First-principles data

When MgYAu2Cd2 (P-3m1) (+1.5% biaxial strain in the (0001) plane, other dimensions held) is calculated with HSE12, the theoretical E_gap is 0.00 eV.
When Zn2Pt2NiCoTi2 (P-4m2, no. 115) is calculated with r2SCAN, the DOS(EF) (with SOC) is 0.49 per eV per atom and the SOC-corrected cohesive energy is 4.60 eV/atom.